* Ti6C2ON3 (space group C2/m): r2SCAN principal EFG component Vzz at the C site -0.23 ×10²¹ V/m², ηQ(C) 0.87, principal EFG component Vzz at the O site 0.44 ×10²¹ V/m², ηQ(O) 0.75, modulus of the oxygen nuclear quadrupole coupling e²Qq/h 0.270 MHz, highest O NQR frequency 0.075 MHz
* CsNaPuCl6 (space group P-31c): r2SCAN+U principal EFG component Vzz at the Cs site -3.78 ×10²¹ V/m², ηQ(Cs) 0.22, modulus of the cesium nuclear quadrupole coupling e²Qq/h 0.314 MHz, highest Cs NQR frequency 0.067 MHz, principal EFG component Vzz at the Na site 0.161 ×10²¹ V/m², ηQ(Na) 0.79